First-principles data

formula & symmetry & theory & result \\
\hline
Ruddlesden-Popper Sr$_{3}$Fe$_{2}$O$_{7}$ & - & r²SCAN+U & Fe 3d PDOS per atom integrated over occupied states 5.6; occupied Fe 3d band centre relative to E$_{F}$ -6.01 eV; O 2p PDOS per atom integrated over occupied states 5.1; occupied O 2p band centre relative to E$_{F}$ -2.47 eV \\
Pd3PtAu2 & Cmmm & r²SCAN & formation energy 0.0 eV per atom \\